Computed values

Q: What does DFT-r2SCAN give for Pd2Cu2Sn (C2/m)?
A: The unit cell volume is 148.0 Å³ and the number of atoms in the cell is 10.

Q: What does r²SCAN+rVV10 give for InTe3 (Cmcm)?
A: The volume of the conventional unit cell (Z = 4) is 491.4 Å³ and the volume per atom is 30.71 Å³.

Q: What does DFT-r2SCAN give for SrHF (F-43m)?
A: The volume of the conventional unit cell (12 atoms) is 196.5 Å³.

Q: What does DFT-HSE06 give for InGaNBi (P3m1)?
A: The unit cell volume is 93.05 Å³, the number of atoms in the cell is 4 and the volume per atom is 23.26 Å³.

Task: estimate the DFT-r2SCAN result for MgGeSb2O8 (C2/m).
Answer: cell volume V (24 atoms) 298.0 Å³ and volume per atom 12.42 Å³

Task: estimate the DFT-PBEsol result for WTiSi2 (R-3m).
Answer: unit cell volume (hexagonal axes) 188.2 Å³, number of atoms in the cell 12 and volume per atom 15.68 Å³

Q: What does DFT-PBEsol give for In4P3As (I-42m)?
A: The unit cell volume is 417.2 Å³ and the number of atoms in the cell is 16.

Q: What does r²SCAN+rVV10 give for Mn2Ga2Si (P-3m1)?
A: The unit-cell volume is 71.60 Å³, the number of formula units Z is 1 and the volume per atom is 14.32 Å³.

Q: What does DFT-r2SCAN give for Ba11PbBi8Te4O36 (P1)?
A: The unit cell volume (60 atoms) is 989.4 Å³ and the volume per atom is 16.49 Å³.

Q: What does PBE0 give for Sr5Ca2Hf7(BO3)14 (P-1)?
A: The unit-cell volume is 835.8 Å³ and the number of formula units Z is 1.

Task: estimate the PET-OMAD-S (machine-learned potential) result for In3TiRh4 (P4/mmm).
Answer: unit-cell volume 125.9 Å³ and number of formula units Z 1

Task: estimate the DFT-PBEsol result for LaBi2O4I (P4/mmm).
Answer: cell volume 152.4 Å³ and number of atoms in the cell 8

Task: estimate the DFT-r2SCAN result for FeIr5Al6 (Cmmm).
Answer: unit cell volume (Z = 2) 313.9 Å³ and volume per atom 13.08 Å³

Q: What does r²SCAN+rVV10 give for Na2CdTe2 (Ibam)?
A: The unit-cell volume is 617.2 Å³, the number of atoms in the cell is 20 and the volume per atom is 30.86 Å³.

Q: What does DFT (LDA) give for Cr2Ir2Co2GaSi (P-4m2)?
A: The cell volume V (Z = 1) is 96.44 Å³.

Q: What does DFT-PBEsol give for Sn3SiO8 (C2)?
A: The unit-cell volume is 308.2 Å³, the number of formula units Z is 2 and the volume per atom is 12.84 Å³.

Q: What does DFT-HSE06 give for monoclinic Ba2BiTaO6?
A: The unit-cell volume (20 atoms) is 313.7 Å³.

Task: estimate the MACE-MPA-0 (machine-learned potential) result for Y6Ga2O (Fm-3m).
Answer: volume of the conventional unit cell 866.5 Å³ and number of formula units Z 4

Q: What does DFT-r2SCAN give for Ti4CN3 (R-3m)?
A: The volume of the conventional unit cell (hexagonal axes, 24 atoms) is 231.1 Å³ and the volume per atom is 9.630 Å³.

Q: What does PET-OMAD-S (machine-learned potential) give for Sc2HfSnC (P4/mmm)?
A: The unit cell volume is 89.29 Å³ and the number of formula units Z is 1.

Task: estimate the PET-OMAD-S (machine-learned potential) result for Ti5Zr (P-62m).
Answer: unit cell volume 106.1 Å³, number of atoms in the cell 6 and volume per atom 17.68 Å³

Q: What does r²SCAN+U give for Tm2Mo2O7 (I41/a)?
A: The volume of the conventional unit cell is 530.2 Å³, the number of atoms in the cell is 44 and the volume per atom is 12.05 Å³.

Q: What does DFT-r2SCAN give for Ca2AgGe2 (C2/m)?
A: The volume of the unit cell (20 atoms) is 458.0 Å³.

Task: estimate the DFT-PBE result for rock-salt HfC (Fm-3m).
Answer: volume of the unit cell (Z = 4) 100.8 Å³

Q: What does DFT-r2SCAN give for RbK2PdF5 (P4/mbm)?
A: The unit-cell volume is 318.1 Å³, the number of atoms in the cell is 18 and the volume per atom is 17.67 Å³.

Task: estimate the r²SCAN+D4 result for Bi2OS2 (P4/nmm).
Answer: unit cell volume 217.5 Å³, number of atoms in the cell 10 and volume per atom 21.75 Å³

Task: estimate the MACE-MPA-0 (machine-learned potential) result for Na3AgGe2S6 (P1).
Answer: unit-cell volume 300.3 Å³ and number of formula units Z 1

Q: What does DFT-r2SCAN give for CdSb2Se4 (C2/m)?
A: The cell volume (Z = 2) is 429.9 Å³ and the volume per atom is 30.71 Å³.

Q: What does DFT-HSE06 give for TiZrTa2Si2 (I4mm)?
A: The unit cell volume (12 atoms) is 207.4 Å³.

Q: What does DFT-PBEsol give for SnTa2Se4 (C2/m)?
A: The conventional cell volume (14 atoms) is 313.1 Å³.

Q: What does TM give for RbAu3Si (R3m)?
A: The volume of the conventional unit cell (hexagonal axes, Z = 3) is 339.5 Å³ and the volume per atom is 22.64 Å³.

Task: estimate the DFT-r2SCAN result for Zr3V2Si3C (P63/mcm).
Answer: unit cell volume 268.0 Å³ and number of atoms in the cell 18